DFT results

Q: What does r2SCAN meta-GGA give for L1₂-ordered Pd₃Ag?
A: The conventional cell volume is 61.80 Å³ and the number of atoms in the cell is 4.

Q: What does r2SCAN+D3(BJ) give for CdPO₂F (space group P2₁/m)?
A: The conventional cell volume (10 atoms) is 140.6 Å³.